First-principles data

Compound  Space group  System  Functional  Remark  Result
Ba4YRu3O12  Cm  -  r²SCAN  -  ρ_calc 6.47 g/cm³
Pb7S5Se2  R-3m  at 2 GPa  GGA-PBEsol  doubtful: the gap is so narrow that the bands may be crossed or inverted  computed band gap 0.06 eV
MgNiGa4  Cmcm  -  r²SCAN  -  mean Bader basin volume V_Bader of Mg 6.5 Å³; mean Bader basin volume V_Bader of Ni 16.1 Å³; mean Bader basin volume V_Bader of Ga 18.4 Å³
Tl4HgBr6  P4/mnc  -  r2SCAN+rVV10 shifted to the HSE06 gap  -  computed blueshift of the absorption onset from the bandgap 0.51 eV; optical absorption edge at 10 μm⁻¹ (direct transitions only) 3.85 eV; 589 nm absorption coefficient due to k-conserving transitions 0.00 per μm; ideal solar cell efficiency for a 0.5 μm thick absorber with direct absorption only 4.1 %
Sc8SiSe4S3  R-3m  -  r²SCAN  -  average partial charge on scandium by Bader partitioning 1.61 e; average partial charge on silicon by Bader partitioning -2.06 e; average partial charge on selenium by Bader partitioning -1.45 e; average partial charge on sulfur by Bader partitioning -1.67 e
ScV2O6  C2/m  -  GGA-PBEsol  -  enthalpy of formation -2.68 eV/atom
Mn3Pd2Te8  C2/m  -  r2SCAN+rVV10  -  number of 3d electrons per manganese atom in filled states 5.5; centroid of the occupied Mn 3d PDOS (EF = 0) -3.47 eV; number of 4d electrons per palladium atom in filled states 9.2; centroid of the occupied Pd 4d PDOS (EF = 0) -3.48 eV; number of 5s electrons per tellurium atom in filled states 1.9; centroid of the occupied Te 5s PDOS (EF = 0) -11.51 eV
Li3Tl3MnCl8  R-3m  -  r2SCAN+U+rVV10 shifted to the HSE06 gap  -  optical absorption edge at 1 μm⁻¹ (direct transitions only) 4.17 eV; computed blueshift of the absorption onset from the bandgap 1.30 eV; optical absorption edge at 10 μm⁻¹ (direct transitions only) 4.25 eV; 589 nm absorption coefficient due to k-conserving transitions 0.00 per μm; ideal solar cell efficiency for a 0.5 μm thick absorber with direct absorption only 0.2 %
WN2 (tungsten dinitride)  P6422  -  r²SCAN  -  largest linear electro-optic coefficient 0.60 pm/V; largest product of the cubed refractive index and the Pockels coefficient 16.7 pm/V; maximum n³r/ε with ε along the applied field 0.83 pm/V
K2TlNbO4  Fmm2  -  r²SCAN  -  electron effective mass mn* (density of states) 2.8 m0; effective DOS Nc (T = 300 K) 1.2e+20 per cm³; gap to the next-higher conduction band 1.01 eV; hole effective mass mh* 2.1 m0; valence-band density-of-states effective mass 2.2 m0; effective density of states in the valence band at 300 K 7.9e+19 per cm³
Ca3Cu2Al7  R-3m  neutral calcium-site vacancy (V_Ca), Wyckoff position 6c at (0, 0, 0.14), Ca-rich limit  r²SCAN  -  E_f (unrelaxed) 2.43 eV; change in net magnetisation 0.0 Bohr magnetons
KAu3Te2  P-3m1  -  r2SCAN+rVV10  -  net magnetization 0.00 μB/atom